Q: What does DFT (r2SCAN) give for NiInSb in F-43m, cubic?
A: The mean Bader charge on nickel atoms is -0.37 e, the mean Bader charge on indium atoms is 0.55 e and the mean Bader charge on antimony atoms is -0.18 e.

Q: What does DFT (r2SCAN) give for BaGaF5 in P2_12_12_1, orthorhombic?
A: The vibrational contribution to the free energy at 50 K is 48 meV/atom, the vibrational contribution to the free energy at 100 K is 45 meV/atom, the vibrational contribution to the free energy at 200 K is 31 meV/atom, the vibrational contribution to the free energy at 298 K is 8 meV/atom, the vibrational contribution to the free energy at 600 K is -101 meV/atom and the vibrational contribution to the free energy at 1000 K is -305 meV/atom.

Q: What does r2SCAN+rVV10 give for Fr2SnAs2S6 in P-3m1?
A: The mean Bader charge on francium atoms is 0.83 e, the mean Bader charge on tin atoms is 1.67 e, the mean Bader charge on arsenic atoms is 0.83 e and the mean Bader charge on sulfur atoms is -0.83 e.

Q: What does DFT (r2SCAN) give for Zr2Co in C2/m, monoclinic?
A: The optical absorption per unit volume of a small spherical particle in water between 400 and 700 nm is 12 μm²/μm³ and the optical absorption per unit volume of a small spherical particle in water between 700 and 1350 nm is 4.0 μm²/μm³.

Q: What does r2SCAN+rVV10 give for Sr2As in I4/mmm, tetragonal (remark: metallic, and in good metals electrons carry most of the heat)?
A: The B/G is 1.36, the longitudinal sound velocity is 4.02 km/s, the transverse speed of sound is 2.45 km/s, the mean sound velocity vm is 2.71 km/s, the Debye temperature (ΘD) is 253 K and the amorphous limit of the lattice thermal conductivity is 0.49 W/mK.

Task: estimate the r2SCAN+rVV10 result for Na3InCl6 in P-31c, trigonal.
Answer: average volume per atom 24.9 Å³/atom

Q: What does r2SCAN+rVV10 give for CsHgInBr4 in C2/m?
A: The n(In 5p) per atom summed over filled states is 1.5, the n(Br 4p) per atom summed over filled states is 5.4 and the centre of gravity of the occupied Br 4p states with respect to the top of the valence band is -2.46 eV.

Q: What does r2SCAN+rVV10 give for gamma-lithium tetrathiophosphate?
A: The average volume per atom is 19.4 Å³/atom.

Q: What does DFT (r2SCAN) give for La3InO6 in Cmc2_1, orthorhombic?
A: The constant-volume specific heat capacity at 298 K is 0.336 kJ/(kg K).

Q: What does DFT-PBEsol give for Ti4Cr in I4/m?
A: The minimum optical phonon frequency ω_min at the Γ point (imaginary modes negative) is 64.95 cm^-1.

Task: estimate the DFT (r2SCAN) result for VW4Mo in C2/m, monoclinic.
Answer: compression modulus 292 GPa

Q: What does r2SCAN+SOC give for electrons in Al(IO3)3 in P63?
A: The Seebeck coefficient α for a doping density of 1e+18/cm³ at 300 K is -535 uV/K, the Seebeck coefficient α for a doping density of 1e+19/cm³ at 300 K is -341 uV/K, the Seebeck coefficient α for a doping density of 1e+20/cm³ at 300 K is -179 uV/K and the Seebeck coefficient α for a doping density of 1e+21/cm³ at 300 K is -62 uV/K.